Simulation summary

[r2SCAN with HSE06 band edges] wurtzite-derived BeSiN₂, point defect Si_Be, in the growth that favours it most (remark: further charges may be stable): E_f(q = +2, EF = E_VBM) = -5.12 eV, E_f(q = +1, EF = E_VBM) = -0.28 eV, E_f(q = 0, EF = E_VBM) = 4.40 eV
[r2SCAN with HSE06 band edges] monoclinic Mg₂Si₂As₃P (C2), point defect v_Si, in the growth that favours it most (remark: further charges may be stable): E_f(q = +2, EF = E_VBM) = 1.23 eV, E_f(q = +1, EF = E_VBM) = 1.76 eV, E_f(q = 0, EF = E_VBM) = 2.36 eV, E_f(q = -1, EF = E_VBM) = 4.04 eV, E_f(q = -2, EF = E_VBM) = 5.64 eV, E_f(q = -3, EF = E_VBM) = 7.44 eV
[r2SCAN with HSE06 band edges] monoclinic Ca₂P₂S₆ (P2₁/c), point defect O_S, site 4e at 0.08 0.19 0.93, in the growth that favours it most (remark: further charges may be stable): E_f(q = 0, EF = E_VBM) = 0.49 eV
[r2SCAN+rVV10 with HSE06 band edges] monoclinic Ge₃SeS₂ (P2₁/m), substitutional vanadium impurity at the Ge site, site 2e at 0.26 0.25 0.49, in the growth that favours it most (remark: further charges may be stable): E_f(q = +2, EF = E_VBM) = 1.69 eV, E_f(q = +1, EF = E_VBM) = 1.40 eV, E_f(q = 0, EF = E_VBM) = 1.35 eV, E_f(q = -1, EF = E_VBM) = 2.03 eV, E_f(q = -2, EF = E_VBM) = 2.60 eV, E_f(q = -3, EF = E_VBM) = 3.95 eV
[r2SCAN with HSE06 band edges] ordered inverse spinel TiZn₂O₄, point defect Znᵢ, in the growth that favours it most (remark: further charges may be stable): E_f(q = +2, EF = E_VBM) = -3.56 eV
[r2SCAN with HSE06 band edges] hexagonal CoAgO₂ (P6₃/mmc), point defect v_Co, in the growth that favours it most: E_f(q = -2, EF = E_VBM) = 6.84 eV, E_f(q = -3, EF = E_VBM) = 8.97 eV
[r2SCAN with HSE06 band edges] Ag2TeO3 (P21/c), Ag on Te's site, in equilibrium with the phases into which the crystal would decompose: E_f(q = -2, EF = E_VBM) = 5.70 eV, E_f(q = -3, EF = E_VBM) = 7.51 eV, E_f(q = -4, EF = E_VBM) = 10.73 eV
[r2SCAN+rVV10 with HSE06 band edges] orthorhombic InLiK₂As₂ (Cmce), point defect v_In, in the growth that favours it most: E_f(q = +3, EF = E_VBM) = 1.34 eV, E_f(q = +2, EF = E_VBM) = 1.30 eV, E_f(q = +1, EF = E_VBM) = 1.49 eV, E_f(q = 0, EF = E_VBM) = 2.53 eV, E_f(q = -2, EF = E_VBM) = 3.74 eV, E_f(q = -3, EF = E_VBM) = 4.54 eV
[r2SCAN with HSE06 band edges] tetragonal scheelite VBiO₄ (I4₁/a), vanadium self-interstitial, in the growth that favours it most: E_f(q = +5, EF = E_VBM) = -7.88 eV, E_f(q = +4, EF = E_VBM) = -6.36 eV, E_f(q = +3, EF = E_VBM) = -4.65 eV, E_f(q = +2, EF = E_VBM) = -2.68 eV, E_f(q = 0, EF = E_VBM) = 2.39 eV
[r2SCAN+rVV10 with HSE06 band edges] Mg2SnSiAs4 (I-4), Sn vacancy, in the growth that favours it most (remark: further charges may be stable): E_f(q = +2, EF = E_VBM) = 1.55 eV, E_f(q = +1, EF = E_VBM) = 2.04 eV, E_f(q = 0, EF = E_VBM) = 2.67 eV, E_f(q = -1, EF = E_VBM) = 4.29 eV, E_f(q = -2, EF = E_VBM) = 5.65 eV, E_f(q = -3, EF = E_VBM) = 7.02 eV
[r2SCAN+rVV10 with HSE06 band edges] orthorhombic CuKS (Pnma), point defect Cl_S, in the growth that favours it most: E_f(q = +1, EF = E_VBM) = 1.05 eV, E_f(q = 0, EF = E_VBM) = 3.15 eV, E_f(q = -1, EF = E_VBM) = 4.76 eV
[r2SCAN with HSE06 band edges] monoclinic Ga₂BaGe₂O₈ (P2₁/c), point defect N_O, site 4e at 0.01 0.08 0.3, in the growth that favours it most: E_f(q = +2, EF = E_VBM) = 0.45 eV, E_f(q = 0, EF = E_VBM) = 2.80 eV, E_f(q = -1, EF = E_VBM) = 6.01 eV
[r2SCAN with HSE06 band edges] Ag4P2S7 (C2/c), Sr on Ag's site, site 8f at 0.04 0.22 0.05, in the growth that favours it most: E_f(q = +1, EF = E_VBM) = 0.21 eV, E_f(q = 0, EF = E_VBM) = 2.05 eV, E_f(q = -1, EF = E_VBM) = 3.52 eV
[r2SCAN+rVV10 with HSE06 band edges] Cs2Ac2ZrSe6 (C2/m), Cs on Ac's site, in the growth that favours it most (remark: further charges may be stable): E_f(q = +2, EF = E_VBM) = 1.04 eV, E_f(q = +1, EF = E_VBM) = 1.58 eV, E_f(q = 0, EF = E_VBM) = 1.99 eV, E_f(q = -1, EF = E_VBM) = 3.10 eV, E_f(q = -2, EF = E_VBM) = 4.05 eV
[r2SCAN with HSE06 band edges] TlCd(NO2)3 (R3), Tl vacancy, in equilibrium with the phases into which the crystal would decompose (remark: further charges may be stable): E_f(q = 0, EF = E_VBM) = 1.11 eV, E_f(q = -1, EF = E_VBM) = 2.19 eV
[r2SCAN with HSE06 band edges] monoclinic Sr₂SiO₄, point defect N_O, site 4e at 0.29 0.0 0.57, in the growth that favours it most: E_f(q = +3, EF = E_VBM) = -1.77 eV, E_f(q = +2, EF = E_VBM) = -1.31 eV, E_f(q = 0, EF = E_VBM) = 1.73 eV, E_f(q = -1, EF = E_VBM) = 4.71 eV